Calculated properties

ordered Ga0.5Al0.5As (P3m1)
functional: r²SCAN+D3(BJ)
volume: 23 Å³/atom

ScMgCsI6 (P312)
functional: r²SCAN+rVV10
volume: 46 Å³/atom